C4H8I4Sn (space group P-421c) by LDA -> unit cell volume 580.0 Å³, number of formula units Z 2
monoclinic SnHgS3 (space group No. 11) by r2SCAN+rVV10 -> volume of the conventional unit cell 235.9 Å³, number of atoms in the cell 10
monoclinic Au4Ag3Pt2 (space group No. 12) by r²SCAN -> unit cell volume (18 atoms) 303.3 Å³
orthorhombic Ga2PbBr4 (space group No. 65) by r2SCAN+rVV10 -> unit-cell volume (Z = 2) 467.3 Å³
hexagonal ZnPtSc (space group No. 189) by BEEF-vdW -> volume of the unit cell 161.1 Å³, number of formula units Z 3
cubic Laves phase YCo2 (space group Fd-3m) by PBEsol -> volume of the unit cell (Z = 8) 350.8 Å³
rhombohedral zinc aluminum sulfide (space group No. 166) by LDA -> volume of the unit cell (hexagonal axes) 402.6 Å³, number of atoms in the cell 21, volume per atom 19.17 Å³
BaSr4O5 (space group C2/m) by PBEsol -> volume of the unit cell 351.4 Å³, number of atoms in the cell 20, volume per atom 17.57 Å³
hexagonal Al3PdNi2Zr3 (space group No. 189) by r²SCAN -> unit cell volume 148.6 Å³, number of formula units Z 1, volume per atom 16.51 Å³
hexagonal Zn3AgCu2Sr3 (space group No. 190) by PBEsol -> conventional cell volume 399.9 Å³, number of atoms in the cell 18, volume per atom 22.22 Å³
monoclinic BiBa6B3S12 (space group No. 14) by r2SCAN+D4 -> unit cell volume 2255 Å³, number of atoms in the cell 88
Al2B3As5 (space group R3m) by r²SCAN -> volume of the unit cell (hexagonal axes) 516.7 Å³, number of atoms in the cell 30, volume per atom 17.22 Å³